formula  space group  theory  reflectance at 589 nm [%]  refractive index at 589 nm  extinction coefficient at 589 nm  refractive index at 193 nm  extinction coefficient at 193 nm
CrSeSO₈  Cm  r2SCAN+D3(BJ)  9.992  1.915  0.112  1.562  0.762
Zr₄NbGa₃  I4/mmm  PBEsol  61.88  4.296  4.127  1.189  2.289